DFT results

crystal; space group; method; lowest optical phonon at the zone centre (negative if imaginary) [cm⁻¹]
C1 N1 Ta1 V1; P3̄m1, no. 164; PET-MAD-S 1.6 (machine-learned potential); 93.26
Cd1 Cu2 S2 Se2 V1; Fmm2, no. 42; r2SCAN; 56.83
intermetallic Mn₆Co₇; R3̄m, no. 166; SevenNet-l3i5 (machine-learned potential); 40.76
yttrium vanadium oxide YVO₄; I4₁/amd, no. 141; HSE06; 105.3